{"formula": "Ba2SrGe12O27", "sg": "#5", "xc": "HSE", "theoretical energy band gap [eV]": 5.20}
{"formula": "Co2Al2Ge", "sg": "#164", "xc": "r²SCAN", "electronic DOS in a window of about ±0.2 eV centered on the Fermi energy [states/eV per atom]": 0.606, "Drude plasma energy ħω_p averaged over directions [eV]": 4.842, "ħω_p,ab [eV]": 5.281, "c-axis Drude plasma frequency [eV]": 3.814, "ρ0λ averaged over transport directions [10⁻¹⁶ Ω m²]": 10.18, "bulk resistivity × MFP, basal plane [10⁻¹⁶ Ω m²]": 8.529}